Calculated properties

With DFT (r2SCAN), we obtain for LaOs4As12 in Im-3 an energy above the hull (EAH) of 0.0 meV per atom, an atomization energy per atom of 4.61 eV per atom, a total density of states (TDOS) at EF of 0.53 per eV per atom, a γ_bare of 21.2 mJ/(mol K²), a density of 9.47 g/cm3 and a DFT+SOC formation energy of -0.436 eV per atom. Measurements on it find a Sommerfeld coefficient of 49 mJ/(mol K²) (filled skutterudite).
Calculations on orthorhombic cobalt germanide (Co2Ge) in Pnma, no. 62 (-0.8% uniaxial strain along [010]) with PBEsol+DMFT yield a coefficient of the T-linear term in the electronic heat capacity of 17.802 mJ/(mol K²).